* orthorhombic SrRh2O4 in No. 62, element: Sr: harmonic phonons in HSE06 (as a correction to r²SCAN's) minimum Γ-point optical mode frequency with the HSE06 hybrid functional (imaginary modes negative) 92 cm⁻¹, ω_max(Γ) (HSE06, no LO-TO splitting) 643 cm⁻¹, lowest phonon frequency at cell-doubling wavevectors (HSE06, negative if imaginary) 49 cm⁻¹, frequency of the most unstable phonon mode in HSE06 (negative, or 0 if all modes are stable) 0 cm⁻¹, maximum phonon frequency (HSE06) 652 cm⁻¹, ⟨ω_ph⟩ (HSE06) 377 cm⁻¹